Q: What does r²SCAN give for orthorhombic InAuPd14 (Amm2)?
A: The net spin moment with SOC is 2.82 μB per formula unit.

Q: What does r²SCAN give for monoclinic Pt4SrBa5 (C2/m)?
A: The net spin moment with SOC is 0.60 μB per formula unit.

Q: What does r²SCAN give for Y3IrIn (Fmmm)?
A: The net spin moment with SOC is 0.18 μB per formula unit.

Q: What does r²SCAN give for orthorhombic AuNi5 (Cmmm)?
A: The net spin moment with SOC is 3.65 μB per formula unit.

Task: estimate the r²SCAN result for orthorhombic Sn4Ti3Y2 (Pnma).
Answer: net spin moment with SOC 2.87 μB per formula unit

Q: What does r²SCAN give for monoclinic Pt2Ni (Pm)?
A: The net spin moment with SOC is 1.46 μB per formula unit.

Q: What does r2SCAN+rVV10 give for Ba3Au (Cmcm)?
A: The net spin moment with SOC is 0.46 μB per formula unit.

Task: estimate the r2SCAN+rVV10 result for kagome potassium vanadium antimonide.
Answer: net spin moment with SOC 0.49 μB per formula unit

Q: What does r2SCAN+rVV10 give for monoclinic Np2KS4 (P2/m)?
A: The net spin moment with SOC is 6.74 μB per formula unit.

Task: estimate the r²SCAN result for tetragonal Ni9Hf2Sc (P4/mmm).
Answer: net spin moment with SOC 0.26 μB per formula unit